| crystal | space group | theory | result |
|---|---|---|---|
| BaZn2GaSi | I4mm | r2SCAN meta-GGA | imaginary part of the interband dielectric function at 0.5 eV 43; imaginary part of the interband dielectric function at 0.75 eV 23; imaginary part of the interband dielectric function at 1 eV 14; imaginary part of the interband dielectric function at 1.25 eV 14; imaginary part of the interband dielectric function at 1.5 eV 16; imaginary part of the interband dielectric function at 2 eV 17 |
| Zr3Pt | Cmcm | r2SCAN meta-GGA | imaginary part of the interband dielectric function at 0.5 eV 71; imaginary part of the interband dielectric function at 0.75 eV 66; imaginary part of the interband dielectric function at 1 eV 47; imaginary part of the interband dielectric function at 1.25 eV 40; imaginary part of the interband dielectric function at 1.5 eV 35; imaginary part of the interband dielectric function at 2 eV 26 |
| VB3 | R-3m | r2SCAN meta-GGA | imaginary part of the interband dielectric function at 0.5 eV 73; imaginary part of the interband dielectric function at 0.75 eV 51; imaginary part of the interband dielectric function at 1 eV 40; imaginary part of the interband dielectric function at 1.25 eV 37; imaginary part of the interband dielectric function at 1.5 eV 36; imaginary part of the interband dielectric function at 2 eV 14 |
| Ni2IrZn4 | I4/mmm | r2SCAN meta-GGA | imaginary part of the interband dielectric function at 3 eV 7.1; imaginary part of the interband dielectric function at 5 eV 9.3 |
| CaPtSn4 | P21/m | r2SCAN meta-GGA | imaginary part of the interband dielectric function at 0.5 eV 105; imaginary part of the interband dielectric function at 0.75 eV 84; imaginary part of the interband dielectric function at 1 eV 55; imaginary part of the interband dielectric function at 1.25 eV 40; imaginary part of the interband dielectric function at 1.5 eV 35; imaginary part of the interband dielectric function at 2 eV 22 |
| Nd2Ni2Cd | P4/mbm | r2SCAN meta-GGA | imaginary part of the interband dielectric function at 0.5 eV 96; imaginary part of the interband dielectric function at 0.75 eV 59; imaginary part of the interband dielectric function at 1 eV 45; imaginary part of the interband dielectric function at 1.25 eV 30; imaginary part of the interband dielectric function at 1.5 eV 27; imaginary part of the interband dielectric function at 2 eV 21 |
| SrLa2Bi9 | P4/mmm | r²SCAN+rVV10 | imaginary part of the interband dielectric function at 0.5 eV 66; imaginary part of the interband dielectric function at 0.75 eV 46; imaginary part of the interband dielectric function at 1 eV 39; imaginary part of the interband dielectric function at 1.25 eV 39; imaginary part of the interband dielectric function at 1.5 eV 32; imaginary part of the interband dielectric function at 2 eV 21 |
| Ba2CaIn3Sn4 | P-4m2 | r2SCAN meta-GGA | imaginary part of the interband dielectric function at 3 eV 15; imaginary part of the interband dielectric function at 5 eV 4.7 |